First-principles data

Crystal; Space group; System; expt.; Theory; Remark; Result
CuSbC2O6; R-3, #148; -; -; SevenNet-0 (machine-learned potential); -; E_f -1.15 eV/atom
SrTeO3; P1; -; -; r2SCAN; -; optical dielectric constant calculated with r2SCAN 3.50
Ge3C; P3m1, #156; -0.8% biaxial strain parallel to (0001); -; r2SCAN; -; "density of states within about 0.2 eV of the Fermi energy 0.143 states/eV per atom; strain energy 1.614 meV per atom; direction-averaged in-plane stress σ_ip (positive for tension) -1.783 GPa"
NiNaF3; Pm-3m, #221; -; "NiNaF3 (perovskite, Pnma): ordered moment 2.2 μB (for Ni, neutron diffraction); NiNaF3 (phase not stated): saturation moment per atom 0.0118 μB (in a saturating field, 77 K, weak ferromagnetic moment of canted antiferromagnet)"; r2SCAN+U; -; "largest atomic magnetic moment 1.72 Bohr magnetons; spontaneous magnetization 0.00 T; lowest energy among non-FM spin configurations, referenced to FM -84 meV per magnetic atom"
SeS2; P-3m1, #164; -; -; r2SCAN+D4; -; "electron density-of-states effective mass 0.20 m₀; minimum energy separation to the next conduction band for states near the CBM 0.62 eV; smallest principal value of the conduction-band effective mass tensor 0.13 m₀; m*_e along the heaviest axis 0.62 m₀; energy of the next band above the CBM at the same k-point, relative to the CBM 0.72 eV; hole density-of-states effective mass 4.57 m₀"
TlBF4; I41/amd, #141; -; -; HSE06; without LO-TO splitting; top zone-centre optical mode 1088 cm^-1
MgSiAs2O8; Amm2; +1% uniaxial strain along [010]; -; mBJ; doubtful; hole conductivity effective mass (directional harmonic mean) 3.528 m₀
MnZnO2; P41212, #92; -; -; r2SCAN+U; -; "largest atomic magnetic moment 4.01 Bohr magnetons; spontaneous magnetization 0.00 T; lowest energy among non-FM spin configurations, referenced to FM -63 meV per magnetic atom"
MgLiSb; P63mc, #186; -; -; r2SCANh; -; "theoretical E_g^dir 2.44 eV; density 3.49 g/cm^3; signed distance to the hull of all other phases (positive above) 78 meV per atom"
ordered Cd0.5Hg0.5Se(11-20) surface; P3m1, #156; d_slab = 6.6 Å; -; PBE; -; surface energy 0.18 J/m²
K2AgCuCl6; P21/c; -; -; r2SCAN+rVV10; the magnetic order is undecided; net magnetic moment μ 0.01 μB per atom
Gd2CF; R-3m, #166; -; -; r2SCAN; -; "density 8.50 g/cm^3; signed distance to the hull of all other phases (positive above) 71 meV per atom; cohesion energy 5.81 eV/atom; total density of states (TDOS) at E_F 0.32 per eV per atom"
Mg3P2; P-3m1, #164; -; -; PBEsol; -; total (electronic + ionic) dielectric constant 21.0
LaBa2SbO6; R-3, #148; -; -; PBEsol; -; "density 6.595 g/cm^3; mean distance to the closest neighbouring atom 2.186 Å; a-axis length 6.114 Å; length of lattice vector c 14.73 Å; average distance from the Sb site to its 6 nearest neighbors 2.008 Å"
ordered Sn0.25Si0.75; P-4m2, #115; uniaxial strain ∥ [100]: -1.6%; -; PW91; doubtful: the gap is so narrow that the bands may be crossed or inverted; theoretical energy gap 0.08 eV
Rh2O3(II)-type In2O3; -; -; In2O3 (bixbyite, Ia-3): band gap 2.9 eV (direct); r2SCAN+rVV10; -; theoretical energy gap 1.60 eV